Simulation summary

compound & symmetry & method & remark & magnetic moment [μB/atom] \\
\hline
GdAsO$_{3}$ & Cm & r²SCAN & the magnetic order is undecided & 0.47 \\
AgGe$_{7}$Te$_{16}$ & I-4 & r2SCAN+rVV10 & - & 0.00 \\